Simulation summary

Task: estimate the r2SCAN+rVV10 result for Al2BeCu2Hg3Te8 (space group P-4).
Answer: mean atomic volume 29.0 Å³/atom

Task: estimate the SOGGA result for intermetallic TiFeIrIn (space group F-43m).
Answer: mean atomic volume 14.4 Å³/atom

Q: What does r2SCAN give for intermetallic Nb3Tc (space group P4/mmm)?
A: The mean atomic volume is 17.0 Å³/atom.

Q: What does HSE06+D3(BJ) give for Cl2HfSe2 (space group P-1)?
A: The mean atomic volume is 24.0 Å³/atom.